Calculated properties

KHgScCl$_6$ in P$\bar{3}$1c by r2SCAN+rVV10 → ΔE$_{hull}$ 26 meV per atom, cohesive energy per atom 3.43 eV atom⁻¹, mass density 3.22 g/cc, SOC-corrected formation energy -1.898 eV atom⁻¹
In$_3$HfBr$_7$ in Cm by r2SCAN+rVV10 → ΔE$_{hull}$ 56 meV per atom, cohesive energy per atom 3.37 eV atom⁻¹, mass density 4.73 g/cc, SOC-corrected formation energy -1.088 eV atom⁻¹